PbS (Pm-3m) was studied in HSE06, where its unit cell volume equals 47.62 Å³ and its number of atoms in the cell equals 2. IrNiSi2 (Pmn2_1) was studied in PBE, where its unit cell volume (8 atoms) equals 108.5 Å³. SnBi2Se4 (Fmmm) was studied in GFN1-xTB (tight binding), where its unit cell volume equals 709.4 Å³ and its number of atoms in the cell equals 28. Cs2SF2Br4 (I4/mmm) was studied in PBEsol, where its unit cell volume equals 557.0 Å³ and its number of formula units Z equals 2. GeZrO3 (I4/m) was studied in rev-vdW-DF2, where its unit cell volume (40 atoms) equals 638.0 Å³. KGeSb (P3m1) was studied in r2SCAN, where its unit cell volume (Z = 1) equals 95.81 Å³. Within WC, CdO (Fm-3m) is found to have a unit cell volume of 104.4 Å³ and a number of formula units Z of 4. Within r2SCAN, Lu4Nb3O12(AsO4) (C2) is found to have a unit cell volume (48 atoms) of 564.5 Å³. Within r2SCAN+rVV10, Ca(BC4N4)2·3H2O (P-1) is found to have a unit cell volume of 754.9 Å³ and a number of atoms in the cell of 56. Within HSE06, CsBaP (P4/nmm) is found to have a unit cell volume (Z = 2) of 259.0 Å³. Within r2SCAN+D3(BJ), Br (Cmce) is found to have a unit cell volume of 249.9 Å³ and a number of atoms in the cell of 8. Within HSE06, Fe3ScO6 (R-3) is found to have a unit cell volume (hexagonal axes) of 1253 Å³ and a number of atoms in the cell of 120. Within HSE06, GaB4P4Sb (I-4) is found to have a unit cell volume (20 atoms) of 282.9 Å³. Zn4S3Se (Cm) was studied in MACE-MPA-0 (machine-learned potential), where its unit cell volume equals 336.9 Å³ and its number of formula units Z equals 2. Within MS2, B20 CrSi is found to have a unit cell volume of 96.80 Å³, a number of atoms in the cell of 8 and a volume per atom of 12.10 Å³. Within PBEsol, Ti3MoCo2Ge3 (Amm2) is found to have a unit cell volume of 251.4 Å³, a number of atoms in the cell of 18 and a volume per atom of 13.97 Å³. Within r2SCAN+D4, SbSeOF7 (P1) is found to have a unit cell volume (10 atoms) of 151.1 Å³. Within PBE0, Ca24Mg7AuO32 (C2/m) is found to have a unit cell volume of 1642 Å³ and a number of atoms in the cell of 128. PbCu2TiS4 (P3_121) was studied in HSE06, where its unit cell volume equals 523.2 Å³ and its number of atoms in the cell equals 24. Within r2SCAN, NiBe3P2 (Pn-3m) is found to have a unit cell volume (Z = 2) of 136.6 Å³. Within PBE, sphalerite-type CdTe is found to have a unit cell volume (Z = 4) of 288.8 Å³. Within PET-OMat-S+D3(BJ) (machine-learned potential), CaMg2As2 (P-3m1) is found to have a unit cell volume (5 atoms) of 113.2 Å³. Mg2Ir2Al (Immm) was studied in MACE-MPA-0 (machine-learned potential), where its unit cell volume (Z = 2) equals 171.3 Å³. Within r2SCAN+rVV10, Mo3Te4S2 (P3m1) is found to have a unit cell volume of 211.9 Å³ and a number of atoms in the cell of 9.